* CaHfTi2O7 (P-1, no. 2), N substituting for O, site 2i at 0.07 0.22 0.79: r2SCAN with HSE06 band edges (remark: further charges may be stable) transition level above valence band (+3/+1) 1.84 eV, transition level below conduction band (+3/+1) 2.79 eV, transition level above valence band (+1/-1) 1.95 eV, transition level below conduction band (+1/-1) 2.68 eV